Computed values

At the revPBE level, chalcopyrite LiInTe$_2$ shows a volume of the conventional unit cell (Z = 4) of 566.9 Å³.
At the r2SCAN+rVV10 level, AgTaCl$_7$ [P1] shows a unit cell volume (Z = 2) of 453.2 Å³.
According to r2SCAN+U, Sr$_2$CrRhO$_6$ [Cmc2$_1$] has a volume of the unit cell of 492.0 Å³ and a number of atoms in the cell of 40.
At the HSE06+D3 level, Ba$_2$AsF [Pca2$_1$] shows a unit cell volume (Z = 4) of 468.2 Å³ and a volume per atom of 29.26 Å³.
At the r²SCAN level, Ti$_4$N$_4$F [I4/mmm] shows a unit cell volume of 180.9 Å³, a number of formula units Z of 2 and a volume per atom of 10.05 Å³.
According to SevenNet-l3i5 (machine-learned potential), NiHfO$_3$ [R$\bar{3}$] has a conventional cell volume (hexagonal axes) of 343.6 Å³ and a number of formula units Z of 6.
At the GFN1-xTB (tight binding) level, SnSi [Pmma] shows a conventional cell volume of 107.6 Å³ and a number of formula units Z of 2.
At the r²SCAN level, BaRhBiO$_6$ [P$\bar{3}$1m] shows a unit cell volume of 288.5 Å³ and a number of atoms in the cell of 18.